monoclinic strontium metaniobate, p-type conduction by HSE06+SOC (remark: The holes are so heavy that they may hop rather than move in bands, which the calculation assumes) -> max. power factor/τ (T = 300 K) 12 ×10¹⁰ W/(m K² s), max. power factor/τ (T = 600 K) 14 ×10¹⁰ W/(m K² s), max. power factor/τ (T = 900 K) 14 ×10¹⁰ W/(m K² s)
1T-ZrSe2 [P-3m1], electrons by HSE06+SOC -> thermopower S with 1e+18 carriers/cm³ at 600 K -666 uV/K, thermopower S with 1e+19 carriers/cm³ at 600 K -472 uV/K, thermopower S with 1e+20 carriers/cm³ at 600 K -279 uV/K, thermopower S with 1e+21 carriers/cm³ at 600 K -120 uV/K